Calculated properties

PET-OMat-S (machine-learned potential) run on PbSiC (space group No. 44) finished: unit cell volume = 230.8 Å³, number of atoms in the cell = 12
PET-OMat-S (machine-learned potential) run on ZnCuZr6 (space group No. 200) finished: cell volume V (Z = 1) = 164.0 Å³
r2SCAN run on In3AlAs4 (space group Cmmm) finished: conventional cell volume = 349.6 Å³, number of atoms in the cell = 16
r2SCAN run on Al9Fe3Ca2 (space group No. 15) finished: cell volume (56 atoms) = 939.1 Å³
r2SCAN run on Al4FeSc2Ge2 (space group No. 139) finished: unit cell volume (Z = 2) = 305.1 Å³, volume per atom = 16.95 Å³
PET-MAD-S 1.6 (machine-learned potential) run on WHf3C4 (space group No. 221) finished: cell volume (Z = 1) = 93.98 Å³
HSE06 run on In4GeS4 (space group Pa-3) finished: conventional cell volume (Z = 8) = 1881 Å³
SevenNet-l3i5 (machine-learned potential) run on ZnCu2SiS4 (space group No. 7) finished: volume of the unit cell (Z = 2) = 293.9 Å³